Calculated properties

- triclinic C12H16Cl2CuN4O8 (P-1): rVV10 magnetic moment 0.02 μB/atom
- trigonal NaAgPuBr6 (P-31c): r2SCAN+U magnetic moment 0.44 μB/atom
- tetragonal Cu3BSe4 (I-42m): r2SCAN+rVV10 magnetic moment 0.00 μB/atom
- tetragonal ZrFeBC (P4/nmm): DFT-r2SCAN magnetic moment 0.00 μB/atom
- hexagonal Rb3Ta3W13S32 (P-6): DFT-r2SCAN magnetic moment 0.00 μB/atom
- monoclinic Cr6C3N (C2/m): DFT-r2SCAN magnetic moment 0.00 μB/atom
- rhombohedral KBe4P3 (R-3m): DFT-r2SCAN magnetic moment 0.00 μB/atom
- orthorhombic Hf4TiRh3 (Pmmm): DFT-r2SCAN magnetic moment 0.00 μB/atom